First-principles data

1. orthorhombic Rh$_5$LaGe$_2$ [Immm]: r²SCAN hyperbolic window width 0.00 eV, mean imaginary dielectric constant ε₂ due to interband transitions at wavelengths of 800 to 2500 nm 47
2. rhombohedral IrRbCl$_6$ [R$\bar{3}$m]: r²SCAN+rVV10 absolute value of eQV_zz/h at the chlorine nucleus 42.8 MHz, highest-frequency Cl NQR line 21.8 MHz